TaNiGe (Pnma) by r²SCAN => states at the Fermi level 0.45 per eV per atom
LaCu (Cmcm) by r²SCAN => states at the Fermi level 0.75 per eV per atom
tetragonal Ni-Pt compound Ni$_{3}$Pt (P4/mmm) by r²SCAN => states at the Fermi level 1.34 per eV per atom
cubic Ba-Ir-Al compound BaIrAl$_{3}$ (Pm-3m) by r²SCAN => states at the Fermi level 0.17 per eV per atom